First-principles data

Task: estimate the hybrid DFT (HSE06) result for orthorhombic AuGaTe2 [#26].
Answer: net moment per formula unit 0.00 μB

Q: What does r²SCAN+rVV10 give for SiS [Pnma]?
A: The net moment per formula unit is 0.00 μB.

Q: What does DFT (r2SCAN) give for rhombohedral BaIr2O6 [#146]?
A: The net moment per formula unit is 0.00 μB.

Q: What does DFT (PBE) give for tetragonal CdMnSe2 [#122]?
A: The net moment per formula unit is 0.00 μB.

Task: estimate the DFT (r2SCAN) result for AlRhO3 [R3m].
Answer: net moment per formula unit 0.00 μB

Task: estimate the DFT (r2SCAN) result for Ti4Si2Te [Cmce].
Answer: net moment per formula unit 0.00 μB

Task: estimate the DFT (r2SCAN) result for triclinic CdSnGeAsP [#1].
Answer: net moment per formula unit 0.00 μB

Task: estimate the DFT (r2SCAN) result for orthorhombic Zr2AlSi2 [#71].
Answer: net moment per formula unit 0.00 μB